[r²SCAN] PtSrP (space group Pmc21, No. 26): theoretical band gap = 0.15 eV
[HSE] HgPb5Se6 (space group C2/m, No. 12), -0.75% equibiaxial strain in (001): theoretical band gap = 0.68 eV
[HSEsol] Cu2Au8Mn (space group C2/m, No. 12), -1.5% equibiaxial strain in (100): theoretical band gap = 0.00 eV
[HSE] CuSrN (space group P42/mmc, No. 131): theoretical band gap = 0.62 eV
[r²SCAN] AuCs3Ge4 (space group Pmmn, No. 59): theoretical band gap = 1.10 eV
[HSE] Sn2EuI6 (space group R-3m, No. 166): theoretical band gap = 2.11 eV
[HSE] SnCa3F2 (space group Cmcm, No. 63): theoretical band gap = 1.46 eV
[HSE] YAgO2 (space group P63/mmc), at 16 GPa: theoretical band gap = 4.08 eV
[r2SCAN+rVV10] CaPtNiGa2 (space group I-4m2): theoretical band gap = 0.00 eV
[HSE] NbMnIrAl (space group F-43m): theoretical band gap = 0.67 eV
[HSE] CuHgInTe3 (space group Cm): theoretical band gap = 0.50 eV
[HSE] RbBiSe2O8 (space group P-3, No. 147): theoretical band gap = 4.83 eV
[HSE] Al2SrTe4 (space group I422, No. 97), using the CaAl2Te4 cell parameters: theoretical band gap = 2.18 eV
[HSE] Zn2InPS2 (space group Cmc21): theoretical band gap = 2.54 eV
[HISS+SOC] Al2YbSi2(11-20) slab (space group P-3m1, No. 164), slab thickness = 4.1 Å: theoretical band gap = 0.98 eV
[HISS] Nb5V (space group Cmmm, No. 65), pressurized to 7.5 GPa (remark: doubtful: it relaxed to a cell whose proportions differ from the given one's by over 8%): theoretical band gap = 0.00 eV
[GGA-PBEsol] ordered GeS0.5Te0.5 (space group Cm, No. 8), (100) biaxial strain, ε_∥ = +1.5%, ε_⊥ = 0: theoretical band gap = 0.44 eV
[HSE] 2H-MnBaO3 (space group P63/mmc, No. 194): theoretical band gap = 3.94 eV
[LAK] RhMnTiGe (space group F-43m, No. 216), (001) biaxial strain, ε_∥ = +1.6%, ε_⊥ = 0: theoretical band gap = 0.40 eV
[r2SCAN+D3(BJ)] TaS2 (space group R-3m, No. 166), -2% uniaxial deformation along [11-20]: theoretical band gap = 0.00 eV
[r²SCAN] Al4RhRu3 (space group I4/mmm, No. 139): theoretical band gap = 0.00 eV
[HSE] CsK2AuO (space group P4/mmm): theoretical band gap = 0.92 eV
[HISS] Hf3Al4B2 (space group R32): theoretical band gap = 0.00 eV
[rev-vdW-DF2] MoVS2Se2 (space group Cm, No. 8): theoretical band gap = 0.00 eV